formula  space group  case  method  WF [eV]
tetragonal Nb<sub>2</sub>RhB<sub>2</sub>(212) surface  P4/mnc  -  r²SCAN  4.23
CaMgYZn  -  slab model of the (110) surface, thickness ≈ 10 Å, Ba substituted for the outermost Ca  HSE06  2.82
tetragonal LiHg<sub>2</sub>Cd<sub>4</sub>Ga(101) surface  I4/mcm  -  r²SCAN  3.83
rhombohedral CaPd<sub>4</sub>Ga<sub>2</sub>Al(10-10) surface  R-3m  3.7 Å slab  HSE06  3.39
orthorhombic ZrNi<sub>5</sub>B<sub>2</sub>(100) surface  Immm  8.4 Å slab  PBEsol  4.53
hexagonal iridium trioxide(10-11) surface  P6<sub>3</sub>22  O termination above O and Ir  r²SCAN  6.53
Pd3Au3Zn2Ga2Al2  P-3m1  (11-20) surface  r²SCAN  4.76
rhombohedral TiMo<sub>4</sub>(0001) surface  R-3m  9.1 Å slab  optB86b-vdW  4.13
CsCl-type LaIn  Pm-3m  (111) surface, ending in In over La  r²SCAN  3.98
hexagonal LuCuIn(0001) surface  P-62m  Lu<sub>3</sub>Cu termination above Cu<sub>2</sub>In<sub>3</sub>  r²SCAN  3.37
orthorhombic YPdGa(100) surface  Pnma  Y termination above Ga  r²SCAN  2.77
orthorhombic ordered Sr<sub>0.5</sub>Ca<sub>0.5</sub>Ga(010) surface  Amm2  4.1 Å slab  PBEsol  2.31
tetragonal MgPt<sub>2</sub>Al(110) surface  P4/mmm  8.2 Å slab  r²SCAN  4.51
tetragonal Ta<sub>2</sub>WC<sub>3</sub>(001) surface  I4/mmm  13.2 Å slab  LDA  4.24
monoclinic Tc<sub>4</sub>N(100) surface  C2/m  -  r²SCAN  4.62
monoclinic La<sub>2</sub>Cu<sub>2</sub>P<sub>3</sub>(10-1) surface  C2/m  CuP termination above La  r²SCAN  4.16
monoclinic Co<sub>7</sub>Ga<sub>3</sub>(110) surface  C2/m  7.6 Å slab  PBEsol  4.66
Ta3Os  Pm-3n  (110) surface  r²SCAN  4.12
CsCl-type SmCd  Pm-3m  (111) surface, ending in Cd over Sm  r²SCAN  3.66
Ta3PdCu  I4mm  (101) surface, ending in Pd over Ta  r²SCAN  4.47
ErCo2B2  I4/mmm  (116) facet, ISPIN = 1  r²SCAN  3.70
orthorhombic ordered Hf<sub>1.5</sub>Ti<sub>0.5</sub>Sb(011) surface  Immm  Hf termination above Hf and Hf  r²SCAN  3.66
tetragonal Y<sub>4</sub>GaZrS<sub>4</sub>(110) surface  I4/m  -  PBEsol  2.48
Sc3SiB4  P-6m2  (11-21) surface  r²SCAN  2.92